{"formula": "Fm-3m TiC(100) on I4/mmm Sr4As2O(001)", "xc": "r2SCAN+rVV10 with HSE06 band edges", "remark": "this method failed a lab check: a barrier's change between two metals on one substrate", "n-type Schottky barrier height [eV]": 1.33, "p-type Schottky barrier height [eV]": 0.422}
{"formula": "IrSi on Si(111), with segregated Sb", "xc": "r2SCAN with HSE06 band edges", "remark": "this method failed its lab check", "n-type Schottky barrier height [eV]": 0.12, "p-type Schottky barrier height [eV]": 1.00}
{"formula": "ScN(001)/In(101) interface", "xc": "r2SCAN+rVV10 with HSE06 band edges", "n-type Schottky barrier height [eV]": -0.38}
{"formula": "interfacial boron impurity on silicon lattice sites, NiSi(101) on Si(111)", "case": "1.95×10¹⁴ per cm²", "xc": "r2SCAN", "remark": "the Fermi level reaches a band edge; an idealized interface; this method failed its lab check", "electron barrier height [eV]": 0.77, "Schottky barrier height for holes [eV]": 0.01}
{"formula": "film of La(0001) (P6_3/mmc) on ZnGeAs2(101) (I-42d)", "xc": "r2SCAN+rVV10 with HSE06 band edges", "remark": "this method failed a lab check: a barrier's change between two metals on one substrate", "n-type Schottky barrier height [eV]": 0.63, "p-type Schottky barrier height [eV]": 0.39}
{"formula": "ZrMo2 on a H-terminated diamond(001) substrate", "xc": "r2SCAN with HSE06 band edges", "remark": "this method failed its lab check", "n-type Schottky barrier height [eV]": 3.87, "p-type Schottky barrier height [eV]": 1.43}
{"formula": "film of LuPd(110) (Pm-3m) on CaCrO4(110) (I4_1/amd)", "xc": "r2SCAN+rVV10 with HSE06 band edges", "remark": "this method failed a lab check: a barrier's change between two metals on one substrate", "n-type Schottky barrier height [eV]": 0.30, "p-type Schottky barrier height [eV]": 3.26}
{"formula": "film of Pt2Si(100) (I4/mmm) on Ba2ZnN2(001) (I4/mmm)", "xc": "r2SCAN+rVV10 with HSE06 band edges", "remark": "this method failed a lab check: a barrier's change between two metals on one substrate", "n-type Schottky barrier height [eV]": 0.97, "p-type Schottky barrier height [eV]": 0.21}
{"formula": "film of LuIr2(100) (Fd-3m) on WO3(001) (P4/nmm)", "xc": "r2SCAN+rVV10 with HSE06 band edges", "remark": "this method failed a lab check: a barrier's change between two metals on one substrate", "n-type Schottky barrier height [eV]": -0.78, "p-type Schottky barrier height [eV]": 2.45}
{"formula": "film of IrGe(001) (Pnma) on ZnO(11-20) (P6_3mc)", "xc": "r2SCAN+rVV10 with HSE06 band edges", "remark": "this method failed a lab check: a barrier's change between two metals on one substrate", "n-type Schottky barrier height [eV]": 0.25, "p-type Schottky barrier height [eV]": 2.27}
{"formula": "Co(0001) on CaWO4(001) (scheelite structure)", "xc": "r2SCAN+rVV10 with HSE06 band edges", "n-type Schottky barrier height [eV]": 1.38}
{"formula": "PtSi on a diamond(001) substrate", "xc": "r2SCAN with HSE06 band edges", "remark": "this method failed its lab check", "n-type Schottky barrier height [eV]": 4.83, "p-type Schottky barrier height [eV]": 0.47}
{"formula": "film of HfTe2(0001) (P-3m1) on CuRhO2(10-14) (R-3m)", "xc": "r2SCAN+rVV10 with HSE06 band edges", "remark": "this method failed a lab check: a barrier's change between two metals on one substrate", "n-type Schottky barrier height [eV]": 1.33, "p-type Schottky barrier height [eV]": 0.961}
{"formula": "film of LaBi(100) (Fm-3m) on CdTe(100) (F-43m)", "xc": "r2SCAN+rVV10 with HSE06 band edges", "remark": "this method failed a lab check: a barrier's change between two metals on one substrate", "n-type Schottky barrier height [eV]": 0.51, "p-type Schottky barrier height [eV]": 0.78}
{"formula": "MoP on a 4H-SiC(0001) substrate", "xc": "r2SCAN with HSE06 band edges", "remark": "this method failed its lab check", "n-type Schottky barrier height [eV]": 0.19, "p-type Schottky barrier height [eV]": 2.95}
{"formula": "P63/mmc VP(10-10) on Pn-3m Cu2O(110)", "xc": "r2SCAN+rVV10 with HSE06 band edges", "remark": "this method failed a lab check: a barrier's change between two metals on one substrate", "n-type Schottky barrier height [eV]": 0.91, "p-type Schottky barrier height [eV]": 1.04}
{"formula": "P63/mmc Hf(0001) on P63/mmc Na3As(0001)", "xc": "r2SCAN+rVV10 with HSE06 band edges", "remark": "this method failed a lab check: a barrier's change between two metals on one substrate", "n-type Schottky barrier height [eV]": -0.27, "p-type Schottky barrier height [eV]": 0.99}
{"formula": "film of Cu(111) (Fm-3m) on CaCd2Sb2(01-11) (P-3m1), coincidence cell 4", "xc": "r2SCAN+rVV10 with HSE06 band edges", "remark": "this method failed a lab check: a barrier's change between two metals on one substrate", "n-type Schottky barrier height [eV]": 0.629, "p-type Schottky barrier height [eV]": -0.0501}
{"formula": "film of AuZn(110) (Pm-3m) on La2Si2O7(011) (P2_1/c)", "xc": "r2SCAN+rVV10 with HSE06 band edges", "remark": "this method failed a lab check: a barrier's change between two metals on one substrate", "n-type Schottky barrier height [eV]": 4.13, "p-type Schottky barrier height [eV]": 2.82}
{"formula": "IrO2 on AlP(110)", "xc": "r2SCAN with HSE06 band edges", "remark": "this method failed a lab check: a barrier's change between two contacts on one III–V crystal; this method failed a lab check: a barrier's change between two nitrides or other such compounds on Si or Ge", "n-type Schottky barrier height [eV]": 1.15, "p-type Schottky barrier height [eV]": 1.11}
{"formula": "film of V(100) (Im-3m) on InBr(010) (Cmcm), coincidence cell 2", "xc": "r2SCAN+rVV10 with HSE06 band edges", "remark": "this method failed a lab check: a barrier's change between two metals on one substrate", "n-type Schottky barrier height [eV]": 0.610, "p-type Schottky barrier height [eV]": 0.695}
{"formula": "Li2O(111)/Sr(111) interface", "xc": "r2SCAN+rVV10 with HSE06 band edges", "n-type Schottky barrier height [eV]": 3.49}
{"formula": "Gd3Si5 on an AlGaSb2(110) substrate", "xc": "r2SCAN with HSE06 band edges", "remark": "this method failed a lab check: a barrier's change between two contacts on one III–V crystal; this method failed a lab check: a barrier's change between two nitrides or other such compounds on Si or Ge; 4f levels left out", "n-type Schottky barrier height [eV]": 0.674, "p-type Schottky barrier height [eV]": 0.173}